Simulation summary

When the point defect H$_{i}$ in C-type Dy$_{2}$O$_{3}$ (at the chemical potential limit most favorable to the defect) is calculated with r²SCAN with HSE06 band edges, the formation energy with Fermi level in mid gap is 0.82 eV. We ran DFT-r2SCAN on LaPd2Sn2 in P4/nmm and found that its nearest neighbours (Pd–Sn) is 2.62 Å and its nearest neighbours (La–Pd) is 3.48 Å. We ran DFT-HSE06 on CuAuGa2Te4 in Pc and found that its net magnetic moment is 0.00 μB/atom. When Cu6Zn3As4S12 in R3 is calculated with DFT-r2SCAN, the electronic permittivity is 9.63, the ionic permittivity is 2.58, the refractive index is 3.10, the birefringence is 0.040, the reflectance below the gap is 0.263 and the electronic polarisability is 84.3 Å³ per formula unit. We ran DFT-r2SCAN on NaH3Se2O6 in P21/c and found that its bulk over shear modulus is 1.88, its longitudinal sound speed is 3.30 km/s, its transverse sound speed is 1.84 km/s, its mean sound speed is 2.05 km/s, its Debye temperature is 267 K and its minimum lattice thermal conductivity is 0.74 W/(m K). We ran optB86b-vdW on Ge$_{4}$SeS$_{7}$ in C2/c and found that its net magnetic moment is 0.00 μB/atom. When antiperovskite La$_{3}$PbC is calculated with DFT-r2SCAN, the states at Fermi level with spin-orbit coupling is 0.48 per eV per atom. We ran DFT-HSE06 on V2SiO5 in Fddd and found that its computed least direct gap is 3.08 eV.